Ni2PtCoSi4 (space group Fmm2), I4mm order with 100% unlike pairs / LDA / computed band gap: 0.00 eV
In2CdS2Se2 (space group C2) / r2SCAN50 / computed widest gap near the Fermi level: 4.621 eV / computed gap between filled and empty levels: 4.621 eV; vs measured: In2CdS2Se2 (phase not stated): band gap 1.95 eV (298 K)